1. ordered Mg<sub>0.5</sub>Zn<sub>0.5</sub>Te (Cm, monoclinic): r2SCAN+rVV10 and r2SCAN maximum longitudinal piezoelectric stress coefficient 0.09 C/m2, longitudinal piezoelectric d constant maximised over direction 2.5 pC/N, max. shear d coefficient 5.4 pC/N, hydrostatic piezoelectric strain coefficient (magnitude) 0.5 pC/N, max. longitudinal piezo voltage constant g 32.6 mV m/N, max. thickness-mode k² 0.1 %
2. CsReO<sub>2</sub>Cl<sub>4</sub> (P2<sub>1</sub>/c, monoclinic): DFT (r2SCAN) electron effective mass m<sub>n</sub>* (density of states) 20 m_0, conduction-band effective DOS at room temperature 2.3e+21 cm^-3, splitting between the lowest and second-lowest conduction bands 0.00 eV, hole effective mass 12 m_0, m<sub>dh</sub>* 11 m_0, N<sub>v</sub> at room temperature 8.7e+20 cm^-3
3. Ca<sub>2</sub>AlF<sub>8</sub> (C2/m, monoclinic): r2SCAN + spin-orbit coupling magnetic anisotropy energy density 0.015 MJ/m³, E<sub>MCA</sub> 0.0063 meV per magnetic atom, spin magnetisation 0.08 T
4. TmBi<sub>2</sub>O<sub>4</sub>I (P4/mmm, tetragonal): DFT (r2SCAN) average phonon frequency of the Tm atoms 119 cm^-1, average phonon frequency of the Bi atoms 114 cm^-1, average phonon frequency of the O atoms 388 cm^-1, average phonon frequency of the I atoms 74 cm^-1
5. Mg<sub>3</sub>Ag<sub>4</sub>In<sub>2</sub> (P-3m1, trigonal): DFT (r2SCAN) formation energy per atom -0.15 eV per atom
6. amorphous silicon lithium boron oxide (Li/(Si+Li+B) = 0.35, B/(Si+Li+B) = 0.27): r2SCAN with HSE06's shift (remark: a learned potential made the glass) calculated E<sub>Tauc</sub> 7.08 eV, refractive index at 633 nm 1.527
7. Ba<sub>2</sub>MgGa<sub>2</sub> (C2/m, monoclinic): DFT (r2SCAN) Mg-site V<sub>zz</sub> 0.61 ×10²¹ V/m², η<sub>Q</sub>(Mg) 0.14, Mg quadrupolar coupling constant C<sub>Q</sub> (absolute value) 2.94 MHz, highest ν<sub>NQR</sub>(Mg) 0.877 MHz
8. ordered CdTe<sub>0.5</sub>Se<sub>0.5</sub> (P3m1, trigonal), electron carriers: r2SCAN + spin-orbit coupling (remark: The undoped crystal's own electrons and holes change the coefficient by 10 μV/K or more up to 10¹⁸ per cm³ at 900 K, and the second set's often at heavier doping and lower temperature too. Those values hang on the gap, and on giving electrons and holes the same relaxation time. r2SCAN usually makes a gap too narrow. HSE06 gives these bands a gap of 0.78 eV) maximum power factor divided by relaxation time at room temperature 1.2 ×10¹⁰ W/(m K² s), maximum power factor divided by relaxation time at 600 K 3.3 ×10¹⁰ W/(m K² s), maximum power factor divided by relaxation time at 900 K 6.0 ×10¹⁰ W/(m K² s)